Simulation summary

Be1 Hg2 Se1 Te2 (Imm2) | SevenNet-0+D3(BJ) (machine-learned potential) (remark: doubtful: it relaxed to a cell whose proportions differ from the given one's by over 8%) | cell volume V 330.6 Å³ | number of formula units Z 2
As3 Bi1 Sb4 U4 (I4̄2m) | PET-OMat-S (machine-learned potential) | cell volume V (Z = 2) 607.5 Å³ | volume per atom 25.31 Å³
BaMg2P2 (I4/mmm) | r²SCAN+rVV10 | cell volume V 238.3 Å³ | number of atoms in the cell 10 | volume per atom 23.83 Å³
As1 Bi4 Ga1 In4 (R3m) | r²SCAN | cell volume V (hexagonal axes, 30 atoms) 1061 Å³
Gd2 O11 Te4 (C2/c) | r²SCAN | cell volume V (68 atoms) 1013 Å³
Cu6 In1 P3 (P4/nmm) | r²SCAN+rVV10 | cell volume V (Z = 4) 574.8 Å³
C1 Ge9 (R3m) | PBEsol | cell volume V (hexagonal axes) 619.7 Å³ | number of formula units Z 3 | volume per atom 20.66 Å³
S1 Se2 Ta7 (Cm) | r²SCAN+rVV10 | cell volume V (Z = 6) 1086 Å³
As3 Ga4 P1 (Amm2) | PBE | cell volume V 367.9 Å³ | number of formula units Z 2 | volume per atom 22.99 Å³
Br2 Cl1 Cs1 Sr1 (Pm) | LAK | cell volume V (Z = 1) 202.3 Å³ | volume per atom 40.46 Å³
Cl4 I1 N1 Nd2 Sm2 (C2/m) | r²SCAN+rVV10 | cell volume V (Z = 2) 526.0 Å³ | volume per atom 26.30 Å³
Ca2ZrPbO6 (R3) | PBEsol | cell volume V (hexagonal axes, Z = 3) 406.5 Å³ | volume per atom 13.55 Å³
F5 Mn1 Na1 (P2₁) | r²SCAN+U | cell volume V (14 atoms) 181.7 Å³ | volume per atom 12.98 Å³
Li4ON2 (Imm2) | PBEsol | cell volume V (Z = 4) 262.1 Å³
ZrNb5CN5 (P3m1) | PBEsol | cell volume V (Z = 1) 128.8 Å³
Al2 Ga1 In1 N4 (P3m1) | PET-MAD-S 1.6 (machine-learned potential) | cell volume V 95.24 Å³ | number of formula units Z 1 | volume per atom 11.91 Å³
Al1 In1 O3 (R32) | PBEsol | cell volume V (hexagonal axes) 316.4 Å³ | number of atoms in the cell 30
SrB4O7 (Pmn21) | r²SCAN | cell volume V 201.1 Å³ | number of atoms in the cell 24
Cs2 Te3 (Cmc2₁) | PBEsol | cell volume V 852.0 Å³ | number of formula units Z 4 | volume per atom 42.60 Å³
Cd1 Pb3 Se2 Te2 (R3m) | LDA | cell volume V (hexagonal axes) 681.5 Å³ | number of formula units Z 3
Ag1 Ba1 Zn2 (R3̄m) | PBEsol | cell volume V (hexagonal axes, 12 atoms) 295.3 Å³
Ru5CoAl6 (P4/mmm) | r²SCAN | cell volume V (Z = 1) 155.7 Å³
rock salt scandium antimonide | RPBE | cell volume V 209.0 Å³ | number of formula units Z 4 | volume per atom 26.13 Å³
Nd4SbTe3 (Cmmm) | r²SCAN+rVV10 | cell volume V (16 atoms) 510.4 Å³ | volume per atom 31.90 Å³
Ba3Y2S6 (I4/mmm) | PBEsol | cell volume V (Z = 2) 643.9 Å³
CoFe2Se4 (C2/m) | r²SCAN | cell volume V 274.5 Å³ | number of atoms in the cell 14 | volume per atom 19.61 Å³
Be1 Cu2 O4 (I4₁/amd) | r²SCAN | cell volume V (Z = 4) 266.0 Å³
Ge2 La2 O1 Y2 (I4/mmm) | PBEsol | cell volume V 330.2 Å³ | number of atoms in the cell 14
Cu2 Ge2 Te3 (P1̄) | r²SCAN+rVV10 | cell volume V (Z = 6) 1085 Å³
F11 Ir2 Rb1 (Ibam) | r²SCAN | cell volume V (Z = 4) 1026 Å³
W2MoCrN4 (Cm) | PBEsol | cell volume V 153.2 Å³ | number of formula units Z 2
Hg3 Mg1 S1 Te3 (Cm) | PBEsol | cell volume V 504.9 Å³ | number of formula units Z 2